Calculated properties

formula & symmetry & case & functional & result \\
\hline
Mg2SeI2 & - & sheet & HSE06 & conduction band minimum below the vacuum level 3.3 eV \\
Rb$_{2}$Zn$_{2}$SnTe$_{4}$ & C2/m, monoclinic & - & HSE06 & computed bandgap energy 1.0 eV \\
TlAgThSe$_{3}$ & Cmcm, orthorhombic & absolute temperature 300 K & r2SCAN+rVV10 & frequency at which the normalised accumulated lattice thermal conductivity for 100 nm crystallites reaches 50% 57 1/cm; frequency at which the normalised accumulated lattice thermal conductivity for 100 nm crystallites reaches 90% 143 1/cm \\
Cs2MoBr6 & P-3m1 & - & AM05 & total magnetic moment per atom 0.2 μ_B/atom \\
KDyP$_{4}$O$_{12}$ & C2/c, monoclinic & - & r2SCAN & mean Bader basin volume V$_{Bader}$ of K 20.6 Å3; mean Bader basin volume V$_{Bader}$ of Dy 12.9 Å3; mean Bader basin volume V$_{Bader}$ of P 2.8 Å3; mean Bader basin volume V$_{Bader}$ of O 15.7 Å3 \\
Ca$_{2}$YNpO$_{6}$ & R3, rhombohedral & - & r2SCAN & saturation magnetization 0.16 T \\
WSe2 & P-6m2 & at 600 K & r2SCAN+rVV10 & median heat-carrier speed in the most thermally conductive direction 2.2 km/s; median lifetime of heat-carrying phonons along the direction of highest thermal conductivity 24 ps \\
Pb$_{3}$CdSe$_{4}$ & Amm2, orthorhombic & external pressure of 2 GPa & GW (G₀W₀@HSE06) & optical transition energy (median) 3.376 eV \\